Formula & Space group & Method & Remark & Result \\
\hline
Sr2CaPt3Si6 & C2/m & PBEsol & - & unit cell volume (Z = 2) 472.4 Å³ \\
KCu₂MoBr₈ & #2 & r²SCAN+U+rVV10 & - & unit cell volume 354.6 Å³; number of atoms in the cell 12 \\
NH4At & P-43m & MS1 & - & cell volume (Z = 1) 87.91 Å³; volume per atom 14.65 Å³ \\
TiTaWRu & #99 & PBEsol & - & cell volume V (Z = 1) 61.77 Å³; volume per atom 15.44 Å³ \\
Ti₅NiBSi₂ & #38 & WC & - & volume of the conventional unit cell (Z = 2) 244.2 Å³ \\
CsFeSe2 & I-4m2 & r²SCAN+rVV10 & - & volume of the unit cell 228.8 Å³; number of atoms in the cell 8 \\
FeGaPb & #216 & r²SCAN-L & not the ground state & unit-cell volume (12 atoms) 245.7 Å³ \\
ordered Ba₀.₁₂₅Ca₀.₈₇₅F₂ & #225 & PBE0 & - & cell volume V (96 atoms) 1379 Å³; volume per atom 14.36 Å³ \\
ordered GeS₀.₄Se₀.₆ & #12 & PBEsol & - & unit cell volume (20 atoms) 408.8 Å³ \\
Y₄HfZrC₆ & #12 & PET-MAD-S 1.6 (machine-learned potential) & - & unit cell volume (24 atoms) 365.6 Å³; volume per atom 15.23 Å³ \\
Cu₂ZnICl₃ & #8 & PBEsol & - & conventional cell volume 325.1 Å³; number of formula units Z 2; volume per atom 23.22 Å³ \\
Ti2Pt9Sn & P-3m1 & r2SCAN & - & cell volume (Z = 1) 186.0 Å³; volume per atom 15.50 Å³ \\